Calculated properties

formula	space group	method	result
monoclinic ordered InAs0.5P0.5	Cm, #8	r²SCAN	unit-cell volume (16 atoms) 433.5 Å³
LiCdP	R-3m	r²SCAN	unit-cell volume (hexagonal axes, Z = 12) 687.6 Å³
KLaTiO4	P21/m	r²SCAN	unit-cell volume 287.7 Å³; number of atoms in the cell 14
tetragonal V2K9P4F5	I4mm, #107	r²SCAN	unit-cell volume (40 atoms) 1024 Å³; volume per atom 25.61 Å³